crystal; symmetry; method; result
Ba2SrLa3Ca6; I4mm; r2SCAN+SOC; unit-cell volume (Z = 2) 1105 Å³
LiTa3C2S2; R-3m; r2SCAN meta-GGA; "unit-cell volume (hexagonal axes) 314.2 Å³; number of formula units Z 3; volume per atom 13.09 Å³"
Rb3YBr6; R-3; DFT (PBEsol); "unit-cell volume (hexagonal axes) 1202 Å³; number of atoms in the cell 30"
Gd2Pt2Pb; P4/mbm; r2SCAN meta-GGA; "unit-cell volume (10 atoms) 229.4 Å³; volume per atom 22.94 Å³"
Sr2ZnAsBi; Cmc21; PET-OMat-S+D3(BJ) (machine-learned potential); unit-cell volume (Z = 4) 602.5 Å³
C4H6Te4; P21/c; r2SCAN+D3(BJ); unit-cell volume (28 atoms) 423.6 Å³
TaVS5; P21/m; r2SCAN meta-GGA; "unit-cell volume 382.8 Å³; number of formula units Z 2; volume per atom 27.34 Å³"
HfNb3Sn2; Amm2; TM; unit-cell volume (Z = 2) 232.4 Å³
Ag2In2STeSe2; C2; DFT (PBEsol); "unit-cell volume 442.4 Å³; number of formula units Z 2"
Hf3BeB5; P-62m; DFT (PBEsol); "unit-cell volume 91.08 Å³; number of formula units Z 1"
K2NiF4-type Ba2ZrO4; -; DFT (PBEsol); unit-cell volume (Z = 2) 232.0 Å³
Zr4Sn4Fe2CoNi; P4; DFT (PBEsol); "unit-cell volume 208.4 Å³; number of atoms in the cell 12"
K2IBr; P4/mmm; PBE+D3; "unit-cell volume 148.2 Å³; number of formula units Z 1"
Nb6IrNi; Pm-3; r2SCAN meta-GGA; "unit-cell volume (8 atoms) 133.5 Å³; volume per atom 16.69 Å³"
LaFeCoP2; I-4m2; r2SCAN meta-GGA; "unit-cell volume 158.2 Å³; number of atoms in the cell 10"
MgTaRu2; Fm-3m; DFT (PBEsol); "unit-cell volume (16 atoms) 237.5 Å³; volume per atom 14.84 Å³"